Simulation summary

Sn2 Sr1 (Fd-3m) / HSE06 / calculated band gap with SOC: 0.00 eV
Bi3 O3 S1 (R-3) / HSE06 / calculated band gap with SOC: 0.00 eV